Computed values

crystal & symmetry & method & remark & result \\
\hline
orthorhombic Bi$_2$SrSe$_4$ & Cmcm & r²SCAN+rVV10 & - & bulk modulus divided by modulus of rigidity 2.40; speed of sound (longitudinal) 3.55 km s⁻¹; speed of sound (transverse waves) 1.84 km s⁻¹; average sound velocity 2.06 km s⁻¹; T$_D$ 199 K; amorphous limit of the lattice thermal conductivity 0.42 W/m·K \\
2H-NbTe2 & P63/mmc & r²SCAN+rVV10 & metallic, and in good metals electrons carry most of the heat & bulk modulus divided by modulus of rigidity 1.54; speed of sound (longitudinal) 2.98 km s⁻¹; amorphous limit of the lattice thermal conductivity 0.40 W/m·K \\
rhombohedral Ag$_3$Na$_2$RbSb$_2$ & R$\bar{3}$m & r²SCAN+rVV10 & - & bulk modulus divided by modulus of rigidity 1.62; speed of sound (longitudinal) 3.10 km s⁻¹; speed of sound (transverse waves) 1.80 km s⁻¹; average sound velocity 2.00 km s⁻¹; T$_D$ 198 K; amorphous limit of the lattice thermal conductivity 0.41 W/m·K \\
CuCoHfS4 & Imma & DFT (r2SCAN) & - & bulk modulus divided by modulus of rigidity 2.34; speed of sound (longitudinal) 5.24 km s⁻¹; speed of sound (transverse waves) 2.73 km s⁻¹; average sound velocity 3.06 km s⁻¹; T$_D$ 349 K; amorphous limit of the lattice thermal conductivity 0.88 W/m·K \\